Computed values

Q: What does r2SCAN give for Ca4PdIn (C2/c)?
A: The absolute value of the nuclear quadrupole coupling constant of indium is 127 MHz and the highest In NQR frequency is 20.1 MHz.

Q: What does r2SCAN+U give for Cs4Co3F10 (P-1)?
A: The Cs-projected ⟨ω_ph⟩ is 66 cm⁻¹, the Co-projected ⟨ω_ph⟩ is 216 cm⁻¹ and the F-projected ⟨ω_ph⟩ is 240 cm⁻¹.

Q: What does r2SCAN with spin–orbit coupling give for electrons in Cd3O2Cl2 (P21/c)?
A: The Seebeck coefficient S at T = 600 K and doping concentration 1e+18 cm⁻³ is -404 uV/K, the Seebeck coefficient S at T = 600 K and doping concentration 1e+19 cm⁻³ is -214 uV/K and the Seebeck coefficient S at T = 600 K and doping concentration 1e+20 cm⁻³ is -71 uV/K.

Q: What does r2SCAN give for ordered Hf0.5Ti0.5Ni (P21/m)?
A: The g(E_F) is 0.61 per eV per atom.